Calculated properties

At the r2SCAN+rVV10 level, Li(110) on top of MgAl2Se4(0001) shows a closest atomic contact across the interface of 2.59 Å and a dipole-induced potential shift at the interface of 0.11 eV.
According to r2SCAN+rVV10, PdCoO2(0001) on top of RuSi(100) has a closest atomic contact across the interface of 2.34 Å and a dipole-induced potential shift at the interface of -0.0754 eV.
According to r2SCAN+rVV10, NbAs(001) on top of AgGaSe2(110) has a closest atomic contact across the interface of 2.68 Å.
According to r2SCAN+rVV10, TaAs(001) on top of GaP(100) has a closest atomic contact across the interface of 2.38 Å.
At the r2SCAN+rVV10 level, NiAl(110) on top of SrSnO3(001) shows a closest atomic contact across the interface of 1.84 Å and a dipole-induced potential shift at the interface of 1.16 eV.
According to r2SCAN+rVV10, Au(111) on top of CsCuO(110) has a closest atomic contact across the interface of 3.64 Å and a dipole-induced potential shift at the interface of 3.39 eV.
According to r2SCAN+rVV10, TiAl(001) on top of Nb2Se9(001) has a closest atomic contact across the interface of 2.47 Å and a dipole-induced potential shift at the interface of -0.37 eV.
At the r2SCAN+rVV10 level, NiAl(110) on top of Ag2O(110) shows a closest atomic contact across the interface of 1.78 Å and a dipole-induced potential shift at the interface of 0.76 eV.
According to r2SCAN+rVV10, NiAl(110) on top of BaMg2P2(10-11) has a closest atomic contact across the interface of 2.43 Å and a dipole-induced potential shift at the interface of 2.37 eV.
According to r2SCAN+rVV10, WC(10-10) on top of monoclinic ZrO2(110) has a closest atomic contact across the interface of 1.43 Å and a dipole-induced potential shift at the interface of 1.59 eV.
According to r2SCAN+rVV10, Ta2C(01-11) on top of NaMgF3(001) has a closest atomic contact across the interface of 2.10 Å and a dipole-induced potential shift at the interface of 0.99 eV.
According to r2SCAN+rVV10, BaWO4(001) on top of CoCr2O4(100) has a closest atomic contact across the interface of 2.02 Å and a dipole-induced potential shift at the interface of -0.813 eV.
According to r2SCAN+rVV10, LaSn3(100) on top of GeSe(100) has a closest atomic contact across the interface of 3.01 Å and a dipole-induced potential shift at the interface of -0.582 eV.
According to r2SCAN+rVV10, Fm-3m YH2(111) on P42/nmc ZrO2(101) has a closest atomic contact across the interface of 2.14 Å and a dipole-induced potential shift at the interface of -0.572 eV.
According to r2SCAN+rVV10, TaB2(10-11) on top of Lu2O3(110) has a closest atomic contact across the interface of 1.47 Å and a dipole-induced potential shift at the interface of 2.01 eV.
At the r2SCAN+rVV10 level, Pbcn Mo2C(101) on Fm-3m HfO2(111) shows a closest atomic contact across the interface of 2.13 Å and a dipole-induced potential shift at the interface of -0.17 eV.